According to r²SCAN, N_C at the Ti3SiC2(0001)/4H-SiC(0001) interface (3.05×10¹⁴ cm⁻²) (remark: an idealized interface; this method failed its lab check on Si and Ge) has a dopant-induced shift of the electron Schottky barrier of -0.15 eV.

At the OFR2 level, Rh2Co3 (I4/mmm) shows a volume per atom of 11.8 A^3/atom.

At the r²SCAN level, ZrTi2Pd4As4 (No. 6) shows a zirconium electric field gradient (Vzz) of 4.22 ×10²¹ V/m², a Zr quadrupolar asymmetry parameter ηQ of 0.84, a Zr quadrupolar coupling constant CQ (absolute value) of 17.9 MHz and a Zr NQR frequency ν_NQR (highest line) of 4.87 MHz.

At the r²SCAN+U level, Mg3V7Si5O20 (001) (No. 12) shows a surface energy per unit area of 1.87 J m-2.

At the HSE06+D3 level, diphosphorus trisulfide (No. 166) shows a volume per atom of 17.7 A^3/atom.

At the HSE level, Ga-site Si in chalcopyrite AGS (No. 122) shows a (0/+) level relative to the valence band maximum of 2.22 eV and a donor ionization energy (0/+) of 0.03 eV.

At the r²SCAN+rVV10 level, BaP2 (10-1) (No. 14) (outermost layer a half-occupied layer of Ba, subsurface Ba and P) shows an isotropic surface stress f (tensile positive) of 0.9 N/m.

According to r²SCAN+rVV10, MgIn9 (No. 166) has a volume per atom of 25.2 A^3/atom.

According to HSE, Rb2NpSe3 (No. 12) has a calculated minimum vertical gap between the valence and conduction bands of 2.26 eV.

According to r²SCAN, Ba3Pd7Ag2 (No. 166) has a formation energy from the elements of -0.53 eV per atom.

At the r²SCAN level, Zr3PdPt2InAl2 (No. 38) shows an average imaginary part of the interband relative permittivity (800–2500 nm) of 26.

At the r²SCAN level, ZrCoBN (No. 129) shows a per-atom electron population of the occupied N(2p) states of 4.1 and a DOS-weighted average of E − EF over occupied N 2p states of -5.46 eV.

According to r²SCAN, CaTaNbO4 (No. 28) has a formation energy from the elements of -2.92 eV per atom.

According to GGA-PBEsol, Ir2Ga2Si (No. 164) has a formation energy from the elements of -0.47 eV per atom.

According to r²SCAN, Ba3LaAg4 (No. 123) has a bare Drude plasma energy of 3.72 eV, a smallest principal Drude plasma energy ħω_p of 3.55 eV, a lowest volume plasmon energy Ep of 9.10 eV, an opaque-surface solar absorptance α_sol of 48 %, a luminous transmittance of a 10 nm thick film of 45 % and a hyperbolic bandwidth of 0.00 eV.

At the r²SCAN with HSE06 band edges level, As on S's site in CoSbS (Pbca) shows an acceptor ionization energy (−/0) of 0.01 eV and a (−/0) level's depth below the conduction band minimum of 0.99 eV.

At the r²SCAN level, Cu2MoO4 (No. 70) shows a per-atom electron population of the occupied Cu(3d) states of 9.6, a DOS-weighted average of E − E_VBM over occupied Cu 3d states of -1.52 eV, a per-atom electron population of the occupied Mo(4d) states of 3.5, a DOS-weighted average of E − E_VBM over occupied Mo 4d states of -6.19 eV, a per-atom electron population of the occupied O(2p) states of 4.9 and a DOS-weighted average of E − E_VBM over occupied O 2p states of -5.01 eV.

According to r²SCAN, Ba2Pd4CuSb3 (No. 115) has a free-carrier plasma frequency of 3.88 eV, a Fermi velocity vF (rms) of 5.22 ×10⁵ m/s, a ρ0 × λ of 18.2 ×10⁻¹⁶ Ω m², a lowest free-carrier plasma energy of 2.99 eV, a maximum plasma energy ħω_p of 4.26 eV and a ρ0λ along the best axis of 14.9 ×10⁻¹⁶ Ω m².

At the r²SCAN+rVV10 level, Na3La2CeTe6 (C2/m) shows an abs(m_spin) on Ce (SOC) of 1.03 μB.

At the Boltzmann equation in PET-MAD, on a structure that the potential relaxed and DFT didn't level, LaMgIO6 (No. 182) (temperature: 300) shows an average κL at 300 K (MLIP, BTE) of 5.83 W/m·K, a lattice thermal conductivity along the most conductive direction at 300 K from the Boltzmann transport equation with a machine-learned potential of 5.92 W/m·K, a min. principal κL (300 K, BTE, MLIP) of 5.66 W/m·K, a max-to-min anisotropy ratio of the phonon thermal conductivity at 300 K from BTE calculations with a machine-learned force field of 1.05, an orientation-averaged phonon thermal conductivity at 300 K excluding phonon-isotope scattering (BTE with MLIP force constants) of 5.89 W/m·K and a mean ratio of phonon linewidth to phonon frequency at 300 K from the Boltzmann equation with MLIP force constants of 1.29 %.

According to r²SCAN, cubic hafnium tungstate (remark: signs depend on the cell's orientation) has a r41 of -0.26 pm/V.

According to r²SCAN, La3Ir2B2N3 (I4/mmm) has a 11 component of the elastic stiffness tensor in Voigt notation of 241 GPa, a 12 component of the elastic stiffness tensor in Voigt notation of 134 GPa, a 13 component of the elastic stiffness tensor in Voigt notation of 134 GPa, a 33 component of the elastic stiffness tensor in Voigt notation of 301 GPa, a 44 component of the elastic stiffness tensor in Voigt notation of 75.7 GPa and a 66 component of the elastic stiffness tensor in Voigt notation of 107 GPa.

At the r²SCAN level, RuRh5Al6 (Immm) (remark: metallic, and in good metals electrons carry most of the heat) shows a bulk modulus divided by modulus of rigidity of 1.70, a longitudinal acoustic velocity of 6.89 km/s, a transverse sound velocity of 3.96 km/s, an average sound speed v_avg of 4.40 km/s, a characteristic Debye temperature Θ of 554 K and a minimum lattice contribution to the thermal conductivity of 1.5 W/m·K.

According to HSE, ScPSe3S (No. 2) has a calculated monolayer band gap of 2.26 eV.

At the r²SCAN level, Mg4IrPtGe2 (No. 187) shows a formation energy from the elements of -0.58 eV per atom.

According to r²SCAN, Pt2AgB2 (I4/mmm) has a silver electric field gradient (Vzz) of 7.65 ×10²¹ V/m², an Ag quadrupolar asymmetry parameter ηQ of 0.00, a boron electric field gradient (Vzz) of -0.97 ×10²¹ V/m², a B quadrupolar asymmetry parameter ηQ of 0.00, a B quadrupolar coupling constant CQ (absolute value) of 0.948 MHz and a B NQR frequency ν_NQR (highest line) of 0.474 MHz.

At the r²SCAN+rVV10 level, Ba3Sc2Bi4 (No. 12) (at 300 kelvin) shows an intragrain lattice thermal conductivity along a for a grain size of 100 nm of 0.63 W/m·K, a phonon thermal conductivity in the b direction inside one 100 nm grain of 1.3 W/m·K and an intragrain lattice thermal conductivity along c for a grain size of 100 nm of 0.57 W/m·K.

According to r²SCAN, La3RuZn (P-1) has a per-atom electron population of the occupied Zn(3d) states of 10 and a DOS-weighted average of E − EF over occupied Zn 3d states of -7.07 eV.

At the mBEEF level, Zr2TiN (No. 71) shows a formation energy from the elements of -1.00 eV per atom.

According to r²SCAN+D4, yttrium sesquitelluride (No. 166) has a volumetric mass density of 5.32 g/cm³.

At the r²SCAN with HSE06 band edges level, Y-site Mg in YSi3N5 (No. 19) (growth conditions giving the lowest defect formation energy) (remark: further charges may be stable) shows a formation energy with the Fermi level at midgap of 1.52 eV.

At the r²SCAN level, As2O5 (P41212) (at 300 K) shows a median group speed of heat-carrying modes in the direction of poorest heat conduction of 2.4 km/s and a median τph (heat carriers, lowest-κ direction) of 6.8 ps.